Task: estimate the r2SCAN result for TiFeRh3ZnGa2 (space group No. 25).
Answer: unit-cell volume (8 atoms) 108.0 Å³

Q: What does PET-OMat-S (machine-learned potential) give for Si2GeC3 (space group No. 8)?
A: The volume of the conventional unit cell is 529.3 Å³ and the number of formula units Z is 8.

Q: What does r²SCAN+rVV10 give for 3R-NbS2 (space group R3m)?
A: The unit cell volume (hexagonal axes) is 176.6 Å³, the number of atoms in the cell is 9 and the volume per atom is 19.62 Å³.

Task: estimate the PBE result for Nb2CN (space group No. 74).
Answer: cell volume V 354.3 Å³, number of atoms in the cell 32 and volume per atom 11.07 Å³

Task: estimate the LAK result for Cr (space group Im-3m).
Answer: cell volume V (2 atoms) 27.56 Å³ and volume per atom 13.78 Å³

Q: What does r²SCAN+rVV10 give for HgC12N6H8Br2 (space group No. 2)?
A: The conventional cell volume is 352.6 Å³ and the number of formula units Z is 1.

Q: What does r2SCAN give for ordered In0.4Ga0.4Al0.2Sb (space group No. 119)?
A: The unit cell volume (20 atoms) is 628.2 Å³ and the volume per atom is 31.41 Å³.

Task: estimate the PET-OMAD-S (machine-learned potential) result for PbTiO3 (space group Amm2).
Answer: cell volume V 123.6 Å³ and number of formula units Z 2

Task: estimate the HSE06 result for MoNi (space group No. 129).
Answer: cell volume (Z = 2) 51.88 Å³

Task: estimate the r²SCAN+rVV10 result for Ge2Sb2Te5 (space group No. 166).
Answer: volume of the unit cell (hexagonal axes) 814.3 Å³, number of atoms in the cell 27 and volume per atom 30.16 Å³

Task: estimate the PET-OMAD-S+D3(BJ) (machine-learned potential) result for SnHfSi2O8 (space group P2/m).
Answer: unit cell volume (Z = 1) 118.7 Å³ and volume per atom 9.890 Å³

Q: What does PBE give for α-LiBi?
A: The conventional cell volume (2 atoms) is 48.50 Å³.

Task: estimate the PBEsol result for Au2CuSi (space group No. 123).
Answer: unit cell volume 60.36 Å³ and number of formula units Z 1

Q: What does r²SCAN+rVV10 give for CuGaBr4 (space group No. 82)?
A: The cell volume V is 334.4 Å³, the number of formula units Z is 2 and the volume per atom is 27.87 Å³.

Task: estimate the r2SCAN result for Mn2FeCo (space group P4/nmm).
Answer: volume of the unit cell (8 atoms) 101.8 Å³

Task: estimate the HSE06 result for Cs2SnF4I2 (space group No. 139).
Answer: cell volume 557.7 Å³ and number of atoms in the cell 18

Q: What does vdW-DF3-opt2 give for LaAu2GeSi (space group No. 107)?
A: The cell volume (Z = 2) is 201.9 Å³.

Task: estimate the r²SCAN+rVV10 result for C16H16N2O5S (space group No. 4).
Answer: cell volume V 753.6 Å³ and number of formula units Z 2

Task: estimate the PET-OMat-S (machine-learned potential) result for Ta4AsP3 (space group C2).
Answer: volume of the unit cell 261.2 Å³ and number of atoms in the cell 16

Task: estimate the r2SCAN result for pyrochlore Sm2Sn2O7.
Answer: unit cell volume (Z = 8) 1169 Å³

Task: estimate the HSE06+D3 result for Si2SeS3 (space group P-3m1).
Answer: volume of the conventional unit cell (12 atoms) 230.1 Å³ and volume per atom 19.18 Å³

Task: estimate the PET-OMAD-S (machine-learned potential) result for wolframite InTaO4 (space group P2/c).
Answer: unit cell volume (12 atoms) 145.0 Å³ and volume per atom 12.09 Å³

Task: estimate the MS-PBEl result for SrRhCoP2 (space group No. 119).
Answer: unit cell volume (10 atoms) 175.3 Å³

Q: What does r2SCAN give for Hf2Se3 (space group R-3)?
A: The unit cell volume (hexagonal axes, 30 atoms) is 687.6 Å³ and the volume per atom is 22.92 Å³.

Q: What does SevenNet-l3i5 (machine-learned potential) give for MgZn4S4Te (space group P1)?
A: The unit cell volume (10 atoms) is 225.2 Å³.

Q: What does HSE06 give for SnBi (space group R3m)?
A: The unit cell volume (hexagonal axes, Z = 6) is 452.5 Å³.

Q: What does r2SCAN give for ordered Cd0.5Hg0.5Se (space group No. 123)?
A: The unit cell volume is 93.61 Å³, the number of atoms in the cell is 4 and the volume per atom is 23.40 Å³.

Q: What does PBE0 give for YbCl2 (space group No. 61)?
A: The cell volume V is 625.9 Å³ and the number of atoms in the cell is 24.

Q: What does HSE06 give for Ca4Nb2O9 (space group No. 14)?
A: The volume of the unit cell (60 atoms) is 765.6 Å³.

Q: What does HSE06+D3 give for ZrF2 (space group No. 194)?
A: The volume of the unit cell is 79.92 Å³ and the number of formula units Z is 2.

Task: estimate the r2SCAN result for Pd5Cd (space group No. 12).
Answer: unit cell volume (12 atoms) 186.4 Å³

Task: estimate the PET-MAD-S 1.6 (machine-learned potential) result for Ru2Al3 (space group P-3m1).
Answer: unit-cell volume (Z = 1) 76.36 Å³ and volume per atom 15.27 Å³